Simulation summary

Fe$_{2}$N$_{3}$Pt$_{3}$Ti$_{6}$V in C2/m, monoclinic
functional: HSE06
remark: another spin order may be lower
total spin moment: 6.54 μB/formula unit

LaAg2Si2 in I4/mmm
functional: r²SCAN
net magnetic moment: 0.00 μB per formula unit

Pd$_{3}$Zr in Pm$\bar{3}$m, cubic
functional: r²SCAN
magnetic moment per formula unit: 0.00 μB

CoNi4Ag3 in Cmmm
functional: r²SCAN
remark: another spin order may be lower
total magnetic moment: 4.30 μB/formula unit

Al$_{3}$OsU$_{2}$ in P6$_{3}$/mmc, hexagonal
functional: LDA (VWN)
total spin moment per formula unit: 3.75 μB

pyrochlore La2Hf2O7 in Fd-3m
functional: r²SCAN
total magnetic moment: 0.00 μB per formula unit

mercuric hexafluorosilicate in Fm$\bar{3}$m, cubic
functional: r²SCAN
magnetic moment: 0.00 μB/formula unit

Pb$_{2}$S$_{2}$Te$_{3}$Tm$_{2}$ in R$\bar{3}$m, rhombohedral
functional: r²SCAN
remark: 4f moments left out
total spin moment per formula unit: 0.00 μB

CuMn in P4/mmm, tetragonal
functional: r²SCAN
net magnetic moment per formula unit: 0.00 μB

Ag$_{2}$LiSb$_{2}$Y in P$\bar{3}$m1, trigonal
functional: r²SCAN
magnetic moment: 0.00 μB/formula unit

Al$_{2}$CoNi$_{2}$Rh$_{3}$ in Fmmm, orthorhombic
functional: PBEsol
remark: another spin order may be lower
total spin moment per formula unit: 2.33 μB

NiSe$_{4}$V$_{2}$ in C2/m, monoclinic
functional: r²SCAN
total spin moment: 0.00 μB/formula unit

MoO$_{4}$Sn in I4$_{1}$md, tetragonal
functional: revTPSS
magnetic moment per formula unit: 2.00 μB

Al$_{3}$Li$_{2}$NiY$_{3}$ in P$\bar{6}$2m, hexagonal
functional: HSE06
remark: another spin order may be lower
total spin moment: 1.72 μB per formula unit

PtSe$_{6}$Ta$_{2}$ in C2/m, monoclinic
functional: r²SCAN+D4
magnetic moment: 0.00 μB/formula unit

dihafnium sulfide in P6$_{3}$/mmc, hexagonal
functional: optB86b-vdW
total spin moment: 0.00 μB per formula unit

α-calcium fluoride
functional: r²SCAN0
magnetic moment: 0.00 μB per formula unit

AgTe$_{2}$Tm in P$\bar{3}$m1, trigonal
functional: r²SCAN+rVV10
remark: 4f moments left out
magnetic moment: 0.00 μB per formula unit

CuO$_{4}$Y$_{2}$ in Cmce, orthorhombic
functional: r²SCAN+U
magnetic moment per formula unit: 0.00 μB

MnFe3Pt2Pd2 in Pmmm
functional: AM05
remark: another spin order may be lower
magnetic moment per formula unit: 13.26 μB

AgCu$_{2}$Ru in F$\bar{4}$3m, cubic
functional: TPSS
remark: another spin order may be lower
net moment per formula unit: 1.50 μB

Mn$_{3}$Nb$_{4}$Ru in Pmmm, orthorhombic
functional: r²SCAN
total spin moment per formula unit: 0.00 μB

Cs$_{3}$O$_{2}$Ru in P4$_{2}$/mnm, tetragonal
functional: r²SCAN
net magnetic moment: 3.0 μB per formula unit

cesium hexachloromolybdate(IV) in Fm$\bar{3}$m, cubic
functional: r²SCAN+U+rVV10
net moment per formula unit: 2.00 μB